Calculated properties

Compound  Space group  Functional  Permittivity at 633 nm (ε1)  Permittivity at 633 nm (ε2)
LaMg3  P63/mmc  r2SCAN  -10  22
tetragonal Fe2Co  P4/mmm, no. 123  r2SCAN  0.27  20
Y6Pt2Se3S  C2/m  r2SCAN  3.8  3.9
tetragonal Ba3LaZn4  P4/mmm, no. 123  r2SCAN  -6.3  15
Zr4CuAg  P4/mmm  r2SCAN  0.05  24
cubic Tl2CdMoF6  Fm-3m, no. 225  r2SCAN+U  -0.20  2.1
tetragonal NiRh4Pt4  I4/mmm, no. 139  r2SCAN  -26  28
rhombohedral As4Te3  R-3m, no. 166  r2SCAN+rVV10  -22  60
monoclinic Sr2UNpN6  C2/m, no. 12  r2SCAN  10  7.7
rhombohedral BaPdAuIn  R3m, no. 160  r2SCAN  -6.4  7.1
tetragonal Hf2MnFe  P4/mmm, no. 123  r2SCAN  1.4  9.1
monoclinic ScZr  C2/m, no. 12  r2SCAN  1.9  27